First-principles data

According to r2SCAN, HfPdPt2 (P4/mmm, No. 123) has a computed band gap of 0.00 eV.